{"formula": "Lu2PbPd2", "sg": "P4/mbm", "xc": "r2SCAN", "density [g/cm³]": 12.02, "energy above competing phases [meV/atom]": -39, "cohesive energy [eV/atom]": 4.80, "states at Fermi level [per eV per atom]": 0.52}